According to r²SCAN+U, MgNiO3 (R-3) has a unit-cell volume (hexagonal axes, Z = 6) of 278.7 Å³.
At the OFR2 level, Al1 Nb1 Pd2 (P4/mmm) shows a unit-cell volume of 59.49 Å³ and a number of formula units Z of 1.
According to DFT (r2SCAN), Ni2 Pr2 Sn1 (Immm) has a unit-cell volume (Z = 2) of 217.8 Å³.
According to DFT-PBE, Al1 Co2 Mn1 (Fm3̄m) has a unit-cell volume of 184.8 Å³, a number of atoms in the cell of 16 and a volume per atom of 11.55 Å³.
According to DFT (r2SCAN), La (P6₃/m) (remark: doubtful: this method may have relaxed the cell to another structure than the given one) has a unit-cell volume of 74.54 Å³, a number of atoms in the cell of 2 and a volume per atom of 37.27 Å³.
According to DFT (r2SCAN), Al2 Au2 Ca1 (P4/nmm) has a unit-cell volume (10 atoms) of 201.2 Å³.
At the PET-MAD-S 1.6 (machine-learned potential) level, Mo2 Si6 W1 (C222) shows a unit-cell volume (18 atoms) of 238.7 Å³.
At the DFT-PBEsol level, Ag2 Cu1 Sn1 (Pmn2₁) shows a unit-cell volume (8 atoms) of 134.2 Å³ and a volume per atom of 16.78 Å³.
According to DFT-PBEsol, Nb2 Si8 Ti1 Zr1 (C222) has a unit-cell volume of 351.4 Å³, a number of formula units Z of 2 and a volume per atom of 14.64 Å³.
According to hybrid DFT (HSE06), orthoferrite YbFeO3 (Pnma) has a unit-cell volume (Z = 4) of 220.2 Å³ and a volume per atom of 11.01 Å³.
At the PBE+D3(BJ) level, Lu2HgS4 (Fd-3m) shows a unit-cell volume (Z = 8) of 1343 Å³.
According to RPBE, elpasolite Cs₂LiLaCl₆ has a unit-cell volume of 1341 Å³, a number of formula units Z of 4 and a volume per atom of 33.53 Å³.